Computed values

tetragonal Au2Cu2InSn in I4mm, no. 107
functional: r²SCAN
cell volume (Z = 2): 214.9 Å³

VWCr2 in Fm-3m
functional: PET-OMAD-S (machine-learned potential)
volume of the unit cell (16 atoms): 203.6 Å³
volume per atom: 12.73 Å³

LaAuZnAs2 in P3m1
functional: PBEsol
cell volume V: 109.8 Å³
number of formula units Z: 1

orthorhombic Li2C2 in Immm, no. 71
functional: r²SCAN
cell volume (Z = 2): 93.28 Å³

tetragonal PrFe2GaSb in I4mm, no. 107
functional: LDA
remark: doubtful
cell volume (10 atoms): 176.2 Å³
volume per atom: 17.62 Å³

Hf3MoC4 in Cmmm
functional: MACE-MPA-0 (machine-learned potential)
unit cell volume (16 atoms): 190.3 Å³
volume per atom: 11.89 Å³

cubic Si4SnGe3 in P-43m, no. 215
functional: GFN1-xTB (tight binding)
unit cell volume: 191.8 Å³
number of formula units Z: 1
volume per atom: 23.98 Å³

NaCaN4 in P4/mmm
functional: PBEsol
unit cell volume (Z = 1): 80.52 Å³